Simulation summary

r²SCAN gives Cd1 Cu2 Ge1 S3 Te1 in Cm, #8 a vibrational entropy at 50 K of 40.8 J/(mol K), a vibrational entropy at 100 K of 105.6 J/(mol K), a vibrational entropy at 200 K of 208.8 J/(mol K), a vibrational entropy at 298 K of 280.0 J/(mol K), a vibrational entropy at 600 K of 414.4 J/(mol K) and a vibrational entropy at 1000 K of 514.4 J/(mol K).
When CuWO4 (P-1) is measured, the standard entropy is 129 J/(mol K) (298 K). r²SCAN gives monoclinic wolframite-type CuWO4 in P2/c a vibrational entropy at 50 K of 7.2 J/(mol K), a vibrational entropy at 100 K of 28.2 J/(mol K), a vibrational entropy at 200 K of 74.4 J/(mol K), a vibrational entropy at 298 K of 114.0 J/(mol K), a vibrational entropy at 600 K of 201.6 J/(mol K) and a vibrational entropy at 1000 K of 274.2 J/(mol K).
r²SCAN predicts that plutonium hexaboride (PuB6) in Pm-3m, #221 has a vibrational entropy at 50 K of 11.9 J/(mol K), a vibrational entropy at 100 K of 28.7 J/(mol K), a vibrational entropy at 200 K of 59.5 J/(mol K), a vibrational entropy at 298 K of 91.0 J/(mol K), a vibrational entropy at 600 K of 174.3 J/(mol K) and a vibrational entropy at 1000 K of 252.7 J/(mol K).
r²SCAN predicts that Ba1 Bi2 F8 in C2/m, #12 has a vibrational entropy at 50 K of 43 J/(mol K), a vibrational entropy at 100 K of 120 J/(mol K), a vibrational entropy at 200 K of 255 J/(mol K), a vibrational entropy at 298 K of 351 J/(mol K), a vibrational entropy at 600 K of 534 J/(mol K) and a vibrational entropy at 1000 K of 671 J/(mol K).
Experimentally, NaN3 (R-3m) has a standard entropy of 96.9 J/(mol K) (298.15 K). r²SCAN predicts that monoclinic sodium azide (NaN3) has a vibrational entropy at 50 K of 7.6 J/(mol K), a vibrational entropy at 100 K of 28.0 J/(mol K), a vibrational entropy at 200 K of 64.4 J/(mol K), a vibrational entropy at 298 K of 91.2 J/(mol K), a vibrational entropy at 600 K of 145.6 J/(mol K) and a vibrational entropy at 1000 K of 190.4 J/(mol K).
r²SCAN predicts that AgZn2GaO4 in I-42m has a vibrational entropy at 50 K of 24.8 J/(mol K), a vibrational entropy at 100 K of 66.4 J/(mol K), a vibrational entropy at 200 K of 140.0 J/(mol K), a vibrational entropy at 298 K of 199.2 J/(mol K), a vibrational entropy at 600 K of 322.4 J/(mol K) and a vibrational entropy at 1000 K of 420.0 J/(mol K).
r²SCAN gives La4Ga6O15 in Ima2 a vibrational entropy at 50 K of 48 J/(mol K), a vibrational entropy at 100 K of 155 J/(mol K), a vibrational entropy at 200 K of 370 J/(mol K), a vibrational entropy at 298 K of 548 J/(mol K), a vibrational entropy at 600 K of 925 J/(mol K) and a vibrational entropy at 1000 K of 1230 J/(mol K).
r²SCAN+rVV10 gives SrCaAuBi in F-43m a vibrational entropy at 50 K of 52.4 J/(mol K), a vibrational entropy at 100 K of 104.0 J/(mol K), a vibrational entropy at 200 K of 167.6 J/(mol K), a vibrational entropy at 298 K of 206.0 J/(mol K), a vibrational entropy at 600 K of 275.2 J/(mol K) and a vibrational entropy at 1000 K of 326.0 J/(mol K).
r²SCAN+U predicts that Ce1 Li1 O2 in P2_1/c, #14 has a vibrational entropy at 50 K of 5.2 J/(mol K), a vibrational entropy at 100 K of 20.4 J/(mol K), a vibrational entropy at 200 K of 56.0 J/(mol K), a vibrational entropy at 298 K of 85.6 J/(mol K), a vibrational entropy at 600 K of 148.0 J/(mol K) and a vibrational entropy at 1000 K of 197.2 J/(mol K).
r²SCAN+rVV10 gives Ca4 Sn1 Te5 in I4/mmm, #139 a vibrational entropy at 50 K of 67 J/(mol K), a vibrational entropy at 100 K of 178 J/(mol K), a vibrational entropy at 200 K of 329 J/(mol K), a vibrational entropy at 298 K of 424 J/(mol K), a vibrational entropy at 600 K of 596 J/(mol K) and a vibrational entropy at 1000 K of 722 J/(mol K).
r²SCAN gives Ca1 O4 Zn3 in Cm, #8 a vibrational entropy at 50 K of 15.2 J/(mol K), a vibrational entropy at 100 K of 50.4 J/(mol K), a vibrational entropy at 200 K of 121.6 J/(mol K), a vibrational entropy at 298 K of 180.0 J/(mol K), a vibrational entropy at 600 K of 304.0 J/(mol K) and a vibrational entropy at 1000 K of 402.4 J/(mol K).
r²SCAN gives Al3 Ba3 Ga2 in P6_3/mmc, #194 a vibrational entropy at 50 K of 56.8 J/(mol K), a vibrational entropy at 100 K of 136.8 J/(mol K), a vibrational entropy at 200 K of 252.0 J/(mol K), a vibrational entropy at 298 K of 326.4 J/(mol K), a vibrational entropy at 600 K of 463.2 J/(mol K) and a vibrational entropy at 1000 K of 564.0 J/(mol K).
r²SCAN+rVV10 predicts that Sr4TeSe3 in P2/c has a vibrational entropy at 50 K of 45.6 J/(mol K), a vibrational entropy at 100 K of 134.4 J/(mol K), a vibrational entropy at 200 K of 256.8 J/(mol K), a vibrational entropy at 298 K of 332.8 J/(mol K), a vibrational entropy at 600 K of 470.4 J/(mol K) and a vibrational entropy at 1000 K of 572.0 J/(mol K).
r²SCAN+rVV10 gives Ba5 Bi3 F1 in I4/mcm, #140 a vibrational entropy at 50 K of 114.3 J/(mol K), a vibrational entropy at 100 K of 234.0 J/(mol K), a vibrational entropy at 200 K of 377.1 J/(mol K), a vibrational entropy at 298 K of 464.4 J/(mol K), a vibrational entropy at 600 K of 620.1 J/(mol K) and a vibrational entropy at 1000 K of 734.4 J/(mol K).
r²SCAN predicts that Ag2 Ba1 Ca1 P2 in P-3m1, #164 has a vibrational entropy at 50 K of 32.4 J/(mol K), a vibrational entropy at 100 K of 90.0 J/(mol K), a vibrational entropy at 200 K of 174.6 J/(mol K), a vibrational entropy at 298 K of 229.8 J/(mol K), a vibrational entropy at 600 K of 331.8 J/(mol K) and a vibrational entropy at 1000 K of 407.4 J/(mol K).
r²SCAN gives As3 La1 Zn3 in Pnma, #62 a vibrational entropy at 50 K of 35.7 J/(mol K), a vibrational entropy at 100 K of 102.9 J/(mol K), a vibrational entropy at 200 K of 203.0 J/(mol K), a vibrational entropy at 298 K of 268.1 J/(mol K), a vibrational entropy at 600 K of 387.8 J/(mol K) and a vibrational entropy at 1000 K of 476.7 J/(mol K).